AlPt<sub>2</sub>ScCa in I-4m2, no. 119; r2SCAN; electrons per atom (filled shells, Sc 3d): 1.9; band centre from the Fermi level (filled shells, Sc 3d): -2.81 eV; electrons per atom (filled shells, Pt 5d): 9.1; band centre from the Fermi level (filled shells, Pt 5d): -3.78 eV; electrons per atom (filled shells, Al 3p): 2.4; band centre from the Fermi level (filled shells, Al 3p): -3.25 eV